First-principles data

crystal, space group, theory, result
CsNaS, P-6m2, PET-OMAD-S (machine-learned potential), volume of the unit cell 93.72 Å³; number of atoms in the cell 3; volume per atom 31.24 Å³
K₃RbLi₄Te₄ (potassium rubidium lithium telluride), "I4mm, tetragonal", PET-OMat-S (machine-learned potential), cell volume V 746.5 Å³; number of formula units Z 2; volume per atom 31.10 Å³
Al3GaSb4, P-43m, r²SCAN, unit cell volume (8 atoms) 234.0 Å³; volume per atom 29.26 Å³
NbO2, P63/mmc, PBE+D3(BJ), cell volume 72.25 Å³; number of atoms in the cell 6
ZnIn₂O₄ (zinc indium oxide), "Cmcm, orthorhombic", HISS, unit-cell volume 320.8 Å³; number of formula units Z 4
Ti-Nb-Pd compound Ti₂NbPd, "P4/mmm, tetragonal", r²SCAN, unit cell volume (Z = 1) 64.72 Å³
Cs-Pb compound Cs₄Pb₉, "I4mm, tetragonal", r²SCAN, cell volume V 1241 Å³; number of atoms in the cell 26
Rh₂LaSi₂N, "I4/mmm, tetragonal", r²SCAN, unit-cell volume (12 atoms) 190.2 Å³; volume per atom 15.85 Å³
chalcopyrite InAgS₂, -, LAK, unit cell volume 416.3 Å³; number of atoms in the cell 16
RuCo₄Si₁₀ (ruthenium cobalt silicide), "I4/mmm, tetragonal", PBE, volume of the conventional unit cell (Z = 2) 397.6 Å³
Bi₂RuAlO₆ (bismuth ruthenium aluminum oxide), "P4/mmm, tetragonal", PBEsol, cell volume (10 atoms) 114.1 Å³
C2H4P4, Cc, rVV10, conventional cell volume 647.1 Å³; number of formula units Z 4
K₄NaCe₃Se₈ (potassium sodium cerium selenide), "R-3m, rhombohedral", r2SCAN+rVV10, unit cell volume (hexagonal axes) 1436 Å³; number of formula units Z 3
Zn₃HgW₂O₈ (zinc mercury tungsten oxide), "P1, triclinic", PET-MAD-S 1.6 (machine-learned potential), volume of the conventional unit cell 197.1 Å³; number of formula units Z 1
Mo₂NbSe₂Te₄, "P3m1, trigonal", rev-vdW-DF2, volume of the unit cell (9 atoms) 223.3 Å³; volume per atom 24.81 Å³
Zr₃HfSiO₁₀, "R3m, rhombohedral", PBEsol, volume of the conventional unit cell (hexagonal axes) 459.7 Å³; number of atoms in the cell 45